Simulation summary

Crystal; Space group; System; Theory; Remark; Electron-phonon coupling constant λ; Electronic MFP λe (T = 300 K) [nm]
Ca2N2PdPt; Pmmm, #47; -; DFT-r2SCAN; doubtful; 0.110; 26.78
V3W5; Im-3m, #229; constrained to the Nb3W5 lattice; DFT-PBEsol; -; 0.243; 13.46
W2IrNi; Pmm2; -; DFT-r2SCAN; -; 0.393; 6.019
Al3Ru4Sn; Pmmm, #47; constrained to the Ru4Al3Ge lattice; DFT-r2SCAN; -; 0.335; 9.684